Computed values

With r2SCAN, we obtain for CsBaInF₆ (Imma) a density of states effective mass for electrons of 0.64 mₑ, an effective density of states at the conduction band edge at room temperature of 1.3e+19 cm^-3, a spacing of the two lowest CBs of 2.03 eV, a hole eff. mass of 4.8 mₑ, a hole DOS effective mass of 13 mₑ and a NV (300 K) of 1.2e+21 cm^-3.
With r2SCAN, we obtain for CsGe (I4₁/acd) a density of states effective mass for electrons of 1.0 mₑ, an effective density of states at the conduction band edge at room temperature of 2.7e+19 cm^-3, a spacing of the two lowest CBs of 0.00 eV, a hole eff. mass of 1.5 mₑ, a hole DOS effective mass of 1.3 mₑ and a NV (300 K) of 3.7e+19 cm^-3.
Calculations on KCaScCl₆ (P-31c) with r2SCAN+rVV10 yield a density of states effective mass for electrons of 31 mₑ, an effective density of states at the conduction band edge at room temperature of 4.4e+21 cm^-3, a spacing of the two lowest CBs of 0.00 eV, a hole eff. mass of 7.2 mₑ, a hole DOS effective mass of 14 mₑ and a NV (300 K) of 1.3e+21 cm^-3.
With r2SCAN+rVV10, we obtain for C₁₃H₂₂O₄ (P-1) a density of states effective mass for electrons of 2.7 mₑ, an effective density of states at the conduction band edge at room temperature of 1.1e+20 cm^-3, a spacing of the two lowest CBs of 0.01 eV, a hole eff. mass of 15 mₑ, a hole DOS effective mass of 7.2 mₑ and a NV (300 K) of 4.8e+20 cm^-3.
Calculations on Ca₂FeGaO₅ (Pnma) with r2SCAN+U yield a density of states effective mass for electrons of 14 mₑ, an effective density of states at the conduction band edge at room temperature of 1.3e+21 cm^-3, a gap to the next-higher conduction band in the same spin channel of 0.00 eV, a hole eff. mass of 0.75 mₑ, a hole DOS effective mass of 2.0 mₑ and a NV (300 K) of 6.9e+19 cm^-3.
Calculations on Sc₂V₄O₉ (P2/c) with r2SCAN+U yield a density of states effective mass for electrons of 10 mₑ, an effective density of states at the conduction band edge at room temperature of 8.2e+20 cm^-3, a gap to the next-higher conduction band in the same spin channel of 0.00 eV, a hole eff. mass of 18 mₑ, a hole DOS effective mass of 9.7 mₑ and a NV (300 K) of 7.5e+20 cm^-3.
With r2SCAN+rVV10, we obtain for Ba₃SnS₄ (Pm-3m) a density of states effective mass for electrons of 0.91 mₑ, an effective density of states at the conduction band edge at room temperature of 2.2e+19 cm^-3, a spacing of the two lowest CBs of 0.00 eV, a hole eff. mass of 0.16 mₑ, a hole DOS effective mass of 0.14 mₑ and a NV (300 K) of 1.3e+18 cm^-3.
With r2SCAN+U, we obtain for MnO2 (I4/m) a density of states effective mass for electrons of 2.0 mₑ, an effective density of states at the conduction band edge at room temperature of 7.2e+19 cm^-3, a gap to the next-higher conduction band in the same spin channel of 0.43 eV, a hole eff. mass of 3.1 mₑ, a hole DOS effective mass of 3.4 mₑ and a NV (300 K) of 1.6e+20 cm^-3.
With r2SCAN+rVV10, we obtain for C22H16N2O2 (P-1) a density of states effective mass for electrons of 2.6 mₑ, an effective density of states at the conduction band edge at room temperature of 1e+20 cm^-3, a spacing of the two lowest CBs of 1.15 eV, a hole eff. mass of 12 mₑ, a hole DOS effective mass of 8.3 mₑ and a NV (300 K) of 6e+20 cm^-3.
Calculations on Cr3B7O13Cl (F-43c) with r2SCAN+U yield a density of states effective mass for electrons of 21 mₑ, an effective density of states at the conduction band edge at room temperature of 2.4e+21 cm^-3, a gap to the next-higher conduction band in the same spin channel of 0.00 eV, a hole eff. mass of 34 mₑ, a hole DOS effective mass of 33 mₑ and a NV (300 K) of 4.7e+21 cm^-3.
Calculations on Na₂USnS₄ (P2/m) with r2SCAN yield a density of states effective mass for electrons of 6.2 mₑ, an effective density of states at the conduction band edge at room temperature of 3.8e+20 cm^-3, a gap to the next-higher conduction band in the same spin channel of 0.07 eV, a hole eff. mass of 2.3 mₑ, a hole DOS effective mass of 5.6 mₑ and a NV (300 K) of 3.3e+20 cm^-3.
With r2SCAN, we obtain for Sr₆Nb₂O₁₁ (P1) a density of states effective mass for electrons of 1.6 mₑ, an effective density of states at the conduction band edge at room temperature of 5.2e+19 cm^-3, a spacing of the two lowest CBs of 0.01 eV, a hole eff. mass of 8.3 mₑ, a hole DOS effective mass of 9.8 mₑ and a NV (300 K) of 7.7e+20 cm^-3.